Na2SiO3 (No. 36), free holes / HSE06 + SOC / thermoelectric power at 300 K and a carrier density of 1e+18 cm⁻³ 760 μV/K / thermoelectric power at 300 K and a carrier density of 1e+19 cm⁻³ 562 μV/K / thermoelectric power at 300 K and a carrier density of 1e+20 cm⁻³ 366 μV/K / thermoelectric power at 300 K and a carrier density of 1e+21 cm⁻³ 183 μV/K